First-principles data

r²SCAN+rVV10 gives the Nd2O2S(0001) [P-3m1]/Ca4As2O(101) [I4/mmm] interface a work of separation of 0.91 J/m², a shortest distance across of 2.16 Å and an interface dipole of 0.43 eV.

r²SCAN+rVV10 gives P63/mmc AuSn(10-11) on Fm-3m KCl(100) (remark: this method failed a lab check: work of separation) a work of separation of 0.339 J/m².